Calculated properties

According to r²SCAN, cubic LiMgHgCd (F-43m) has a magnetic moment per formula unit of 0.00 μB.
At the PBEsol level, ZnMnPd6 (P4/mmm) (remark: other calculations of this phase find no net moment) shows a magnetic moment per formula unit of 4.03 μB.
At the r²SCAN level, KNa3Co2O6 (P1) shows a magnetic moment per formula unit of 0.00 μB.
At the HSEsol level, cubic CsTlSnBr6 (F-43m) shows a magnetic moment per formula unit of 0.00 μB.
According to r2SCAN+U+rVV10, rhombohedral Li3Tl3MnCl8 (R-3m) has a magnetic moment per formula unit of 0.00 μB.
At the HSE06 level, L21 MnPd2Sn shows a magnetic moment per formula unit of 4.56 μB.
According to r2SCAN+rVV10, tetragonal CoCu2Be2 (I4/mmm) has a magnetic moment per formula unit of 0.00 μB.
At the LDA level, hexagonal Ru2W3C2N3 (P-6m2) shows a magnetic moment per formula unit of 0.00 μB.